Task: estimate the r2SCAN result for Co<sub>2</sub>Pd<sub>2</sub>Ni<sub>3</sub> [Cm] (remark: another spin order may be lower).
Answer: total magnetic moment per formula unit 6.68 μB

Task: estimate the r2SCAN result for Sc<sub>2</sub>Ge<sub>5</sub> [P-4m2].
Answer: total spin moment 0.00 μB/formula unit

Task: estimate the r2SCAN result for Ba<sub>2</sub>AuBi [Fm-3m].
Answer: net magnetic moment 0.00 μB per formula unit

Task: estimate the r2SCAN+rVV10 result for Mn<sub>2</sub>Ga<sub>2</sub>S<sub>5</sub> [P-3m1] (remark: not the ground state).
Answer: net magnetisation per formula unit 10.00 μB

Q: What does r2SCANh give for Cd<sub>8</sub>Sn<sub>4</sub>Ge<sub>4</sub>BiP<sub>15</sub> [P1]?
A: The total spin moment per formula unit is 0.00 μB.

Q: What does r2SCAN+rVV10 give for RbTlAu<sub>2</sub>I<sub>4</sub> [I422]?
A: The net magnetic moment is 0.00 μB/formula unit.

Task: estimate the r2SCAN result for Mg3Co2Ru [P-3m1].
Answer: magnetic moment 0.00 μB/formula unit

Task: estimate the PBEsol result for ZrNbN [P4/nmm].
Answer: net magnetic moment 0.00 μB per formula unit

Task: estimate the HSE06 result for ilmenite-type lithium metaarsenate.
Answer: net magnetic moment 0.00 μB/formula unit

Task: estimate the r2SCAN result for NaLi<sub>2</sub>VO<sub>4</sub> [Pmn2<sub>1</sub>].
Answer: magnetic moment 0.01 μB per formula unit

Q: What does r2SCAN+rVV10 give for thorium(IV) silicate [I4<sub>1</sub>/amd]?
A: The magnetic moment is 0.00 μB per formula unit.

Task: estimate the r2SCAN+rVV10 result for GdSc<sub>22</sub>AlTe<sub>12</sub>S<sub>24</sub> [Pmm2] (remark: the magnetic order is undecided).
Answer: net magnetisation per formula unit 7.00 μB